DFT results

DFT (PBEsol) predicts that NaLi₃H₄Se₄ in C2 has a me* of 0.36 m_0.
r2SCAN+U gives Li₄CrSiO₆ in C2 a me* of 7.10 m_0.
r2SCAN+rVV10 gives Rb₂SiTe₃ in C2/m a me* of 0.81 m_0.
r2SCAN+rVV10 gives KGd₂CuSe₄ in Cmcm a me* of 0.73 m_0.
r2SCAN meta-GGA gives Cs₂RbIr₃S₆ in Cm (remark: doubtful) a me* of 0.49 m_0.
r2SCAN+rVV10 gives GdIBr in Pm a me* of 1.20 m_0.
r2SCAN+rVV10 predicts that Ba₈As₃PBr₄ in R3̄m has a me* of 0.47 m_0.
DFT (PBEsol) gives CdGa4P4Se in Cm (remark: doubtful: it relaxed to a cell whose proportions differ from the given one's by over 8%) a me* of 0.10 m_0.
r2SCAN meta-GGA predicts that Hg3Zn2S5 in I-4m2 (+1% uniaxial strain along [001], other dimensions held) has a me* of 0.08 m_0.
DFT (PBEsol) predicts that ordered In₀.₂₅Sc₀.₇₅N in R3m ((0001)-plane biaxial strain: +3.6%) has a me* of 0.29 m_0.
r2SCAN meta-GGA gives CsRbAuSb in P21/m (remark: doubtful) a me* of 0.56 m_0.
HSE06 hybrid DFT gives SrBiS2Cl in C2/m a me* of 0.39 m_0.